P6₃/mmc NbSe₂ (0001) on top of F4̄3m BeSe (100), coincidence cell 3; r2SCAN+rVV10; shortest film–substrate distance 2.26 Å; interfacial dipole energy -0.0529 eV
Pnma ScAlO₃ (100) on top of P3₂21 SiO₂ (011̄1); r2SCAN+rVV10; shortest film–substrate distance 1.60 Å
C2/c Cu6Sn5(100) on Pm-3m ScF3(110); r2SCAN+rVV10; shortest film–substrate distance 2.05 Å; interfacial dipole energy -1.66 eV
Cmc21 MoP2(010) on Pnma Ca2SiO4(110); r2SCAN+rVV10; shortest film–substrate distance 2.95 Å; interfacial dipole energy 1.86 eV